- C$_{10}$H$_8$MnN$_6$O$_4$S$_2$ (P$\bar{1}$): r2SCAN+rVV10 shortest C–H distance 1.08 Å, shortest C–N distance 1.18 Å, shortest O–N distance 1.30 Å, shortest C–S distance 1.61 Å, shortest Mn–N distance 2.06 Å
- RhRuTe$_6$ (P$\bar{1}$): r2SCAN+rVV10 shortest Ru–Te distance 2.62 Å, shortest Rh–Te distance 2.64 Å
- TlAgHg2Cl8 (P-1): r2SCAN+rVV10 shortest Hg–Cl distance 2.38 Å, shortest Tl–Cl distance 2.54 Å, shortest Ag–Cl distance 2.64 Å
- ScAu$_2$Zn$_2$Ga (P$\bar{3}$m1): DFT (r2SCAN) shortest Au–Zn distance 2.59 Å, shortest Sc–Ga distance 2.91 Å